With r2SCAN meta-GGA, we obtain for TmWO$_{4}$Br (space group No. 2) a high-frequency dielectric constant of 3.63, a lattice contribution to the static dielectric constant of 5.70, a RI of 1.91, a birefringence of 0.083, a below-bandgap Fresnel reflectance of 0.097 and an electronic polarizability of 13.6 Å³ per formula unit.